Computed values

tetragonal AlGa2In3Sb6 (P-4m2) by PET-OMat-S (machine-learned potential) => unit cell volume 398.5 Å³, number of atoms in the cell 12
KNbSe3 (R3m) by SevenNet-l3i5+D3(BJ) (machine-learned potential) => unit cell volume (hexagonal axes, 15 atoms) 407.6 Å³
LiBO2 (P21/c) by DFT (r2SCAN) => conventional cell volume 147.4 Å³, number of atoms in the cell 16, volume per atom 9.210 Å³
TaCo2In (Fm-3m) by r²SCAN+rVV10 => unit-cell volume 227.3 Å³, number of atoms in the cell 16
magnesia by LAK => volume of the unit cell (Z = 4) 74.26 Å³
HfRh2As2 (P-3m1) by PET-OMat-S (machine-learned potential) => unit cell volume 87.94 Å³, number of atoms in the cell 5, volume per atom 17.59 Å³
cubic AlRhNbLi (F-43m) by DFT (r2SCAN) => unit cell volume (16 atoms) 229.6 Å³
rhombohedral Al3LuO6 (R3) by DFT (PBE) => unit-cell volume (hexagonal axes) 294.6 Å³, number of formula units Z 3